DFT results

With r2SCAN+rVV10, we obtain for anti-Ruddlesden-Popper Ca4OSb2 a cell volume of 353.2 Å³, a number of formula units Z of 2 and a volume per atom of 25.23 Å³.